Calculated properties

[a switching path (energies and Berry phases in r2SCAN)] KTi₂SbO₆ [Pma2]: intrinsic coercive field = 12.4 MV/cm
[a symmetry test for polarity (on r2SCAN's structure)] RbTiF₅ [Imma]: intrinsic coercive field = 0 MV/cm